Simulation summary

We ran r2SCAN meta-GGA on orthorhombic Ge1 Si3 Tb4 (Pmm2) and found that its unit-cell volume is 176.7 Å³ and its number of formula units Z is 1. When tetragonal Eu1 S2 (I4/mcm) is calculated with r2SCAN meta-GGA, the unit cell volume (Z = 4) is 269.6 Å³. When rock-salt CrN (Fm-3m) is calculated with CHGNet 0.3.0 (machine-learned potential) (remark: not the ground state), the cell volume V is 71.96 Å³ and the number of formula units Z is 4. When orthorhombic Al1 Mo1 Nb2 Zr2 (Ama2) is calculated with GGA-PBEsol, the unit cell volume (24 atoms) is 443.0 Å³ and the volume per atom is 18.46 Å³. When orthorhombic N1 Zn1 Zr2 (Cmcm) is calculated with GGA-PBEsol, the unit-cell volume (Z = 4) is 243.4 Å³. We ran PET-OMat-S (machine-learned potential) on SiO2 (P21) and found that its cell volume (12 atoms) is 187.5 Å³ and its volume per atom is 15.63 Å³. We ran MACE-MPA-0 (machine-learned potential) on hexagonal As1 Mn1 (P63/mmc) and found that its conventional cell volume (Z = 2) is 66.00 Å³. We ran r2SCAN meta-GGA on MgV2B6 (R-3m) and found that its unit cell volume (hexagonal axes) is 219.5 Å³ and its number of atoms in the cell is 27. We ran r2SCAN+D3(BJ) on orthorhombic Mg1 O4 Sn3 (Pmm2) and found that its volume of the unit cell (8 atoms) is 136.7 Å³ and its volume per atom is 17.09 Å³. When rhombohedral Hf7 Mg3 N14 Na3 Ta1 (R3) is calculated with GGA-PBEsol, the unit cell volume (hexagonal axes) is 953.4 Å³ and the number of atoms in the cell is 84. When rhombohedral Bi (R-3m) is calculated with HSEsol, the volume of the unit cell (hexagonal axes) is 206.5 Å³ and the number of atoms in the cell is 6. When monoclinic N4 Ta3 W1 (C2) is calculated with GGA-PBEsol, the unit cell volume (16 atoms) is 167.7 Å³. When tetragonal In1 Nb2 Ta1 (P4/mmm) is calculated with r2SCAN meta-GGA, the unit cell volume (4 atoms) is 75.20 Å³ and the volume per atom is 18.80 Å³. We ran AM05 on tetragonal Al3 Nb1 Ni2 (P4/mmm) and found that its unit-cell volume (6 atoms) is 79.53 Å³. We ran r2SCAN meta-GGA on tetragonal Ni31 Sc1 (I4/mmm) and found that its unit cell volume is 688.6 Å³, its number of atoms in the cell is 64 and its volume per atom is 10.76 Å³. When rhombohedral Ba1 Bi2 O4 (R-3m) is calculated with rVV10, the unit cell volume (hexagonal axes, 21 atoms) is 439.2 Å³ and the volume per atom is 20.91 Å³. We ran r2SCAN meta-GGA on trigonal N2 Ta1 W1 (P3m1) and found that its cell volume V (Z = 1) is 49.84 Å³. When monoclinic C1 Ge1 Si6 (Pm) is calculated with r2SCAN meta-GGA, the cell volume V is 141.3 Å³ and the number of atoms in the cell is 8. We ran r2SCAN meta-GGA on CaZrN2 (R-3m) and found that its cell volume (hexagonal axes) is 159.4 Å³ and its number of atoms in the cell is 12. When tetragonal In1 Ir1 O4 (I41md) is calculated with GGA-PBEsol, the conventional cell volume is 281.9 Å³ and the number of formula units Z is 4. When Ti2MoAu2 (Cmmm) is calculated with r2SCAN meta-GGA, the cell volume (Z = 2) is 172.2 Å³. We ran optPBE-vdW on monoclinic As1 K3 P2 (C2/c) and found that its volume of the unit cell is 803.0 Å³ and its number of formula units Z is 4. We ran r2SCAN meta-GGA on cubic Ag1 Li2 Pb1 (F-43m) and found that its unit cell volume is 300.8 Å³ and its number of formula units Z is 4. When tetragonal As3 Cs1 Hg4 (P4/mmm) is calculated with r2SCAN meta-GGA, the unit cell volume (Z = 1) is 228.1 Å³.